DFT results

Calculations on Zr2HfS2Se4 in P3m1 with rVV10 yield a lowest zone-center optical phonon frequency (negative if imaginary) of 19.61 1/cm.